Within PBEsol, tetragonal Cs4O5At [I4, #79] is found to have a density of electronic states g(E) within roughly 0.4 eV on either side of the Fermi level of 0.281 states/eV per atom.
orthorhombic CoRh3Cu4Al8 [Imm2, #44] (under biaxial strain of -0.75% in the (001) plane) was studied in r²SCAN, where its density of electronic states g(E) within roughly 0.4 eV on either side of the Fermi level equals 0.116 states/eV per atom, its elastic strain energy equals 1.810 meV per atom and its average in-plane stress (tensile positive) equals -2.956 GPa.
A neutral vanadium vacancy defect in cubic CaCo3V4O12 [Im-3, #204] (40 atoms/cell) was studied in r2SCAN+rVV10, where its density of electronic states g(E) within roughly 0.4 eV on either side of the Fermi level equals 0.248 states/eV per atom, its spin polarization around the Fermi energy equals 64.22 %, its total magnetization of the cell equals 20.99 μ_B and its maximum local spin moment equals 2.492 μ_B.
tetragonal NbPt3Zn2 [P4/mmm, #123] was studied in PBEsol, where its density of electronic states g(E) within roughly 0.4 eV on either side of the Fermi level equals 0.374 states/eV per atom and its frequency of the highest optical mode at Γ in the computed cell equals 242.9 cm⁻¹.